Computed values

Calculations on V2O5 (P4/n) with r²SCAN+rVV10 (remark: no self-trapped carrier was found) yield a self-trapping energy E_ST for electrons of 0.00 eV. With DFT (r2SCAN), we obtain for Bi2Mo3O12 (Pba2) a self-trapping energy E_ST for electrons of 0.83 eV, a separation between the self-trapped electron level and the bottom of the conduction band of 1.96 eV and a self-trapping energy E_ST of an electron polaron on a metal or metalloid atom of 0.83 eV. With DFT (r2SCAN), we obtain for TiSnO4 (P-421m) a self-trapping energy E_ST for electrons of 0.16 eV, a separation between the self-trapped electron level and the bottom of the conduction band of 0.89 eV and a self-trapping energy E_ST of an electron polaron on a metal or metalloid atom of 0.16 eV. Calculations on Li3MgNbO5 (P-1) with DFT (r2SCAN) yield a self-trapping energy E_ST for electrons of 0.74 eV, a separation between the self-trapped electron level and the bottom of the conduction band of 1.83 eV and an energy level below the CBM of an electron self-trapped on Nb of 1.83 eV.